Calculated properties

formula  symmetry  method  result
LiRuGe  P4/nmm  GGA-PBE  unit cell volume 99.78 Å³; number of atoms in the cell 6
HfTaMo<sub>2</sub>Ge<sub>2</sub>  P4mm  MS-B86bl  unit cell volume (6 atoms) 99.62 Å³
La<sub>4</sub>Y<sub>2</sub>SnSiC<sub>2</sub>  I4/mmm  PET-MAD-S 1.6 (machine-learned potential)  unit cell volume 517.1 Å³; number of formula units Z 2
CaMgAgInSe<sub>4</sub>  I-4  optB88-vdW  unit cell volume 475.7 Å³; number of formula units Z 2